DFT results

Calculations on Cs₂CrCl₆ (P6₃mc) with r2SCAN+U+rVV10 yield a local magnetic moment on Cr of 2.07 μB.